Calculated properties

| Formula | Space group | Method | Remark | Net magnetic moment [μB/formula unit] |
|---|---|---|---|---|
| CoGa<sub>2</sub>Al | #63 | DFT-r2SCAN | - | 0.00 |
| FeCoPdB | #82 | DFT-PBE | another spin order may be lower | 3.52 |
| CaSnF<sub>6</sub> | #132 | r2SCAN+rVV10 | - | 0.00 |
| chalcopyrite CuBS<sub>2</sub> | - | DFT-r2SCAN | - | 0.00 |
| MnCoPt3Ni3 | P4mm | PW91 | another spin order may be lower | 8.03 |
| Sc<sub>2</sub>TiMnAu<sub>8</sub> | #139 | r2SCAN+rVV10 | another spin order may be lower | 4.58 |
| Y<sub>2</sub>Rh<sub>3</sub>Sn<sub>5</sub> | #36 | DFT-r2SCAN | - | 0.00 |
| Y<sub>2</sub>CoRh | #123 | DFT-r2SCAN | - | 0.00 |
| TiPtSi | #62 | DFT-PBE | - | 0.00 |
| ScInSe<sub>2</sub> | #166 | r2SCAN+rVV10 | - | 0.00 |
| CuB2C8N8 | C2/m | HSEsol | - | 1.00 |
| AgCr<sub>2</sub>BiF<sub>8</sub> | #97 | DFT-PBEsol | another spin order may be lower | 8.00 |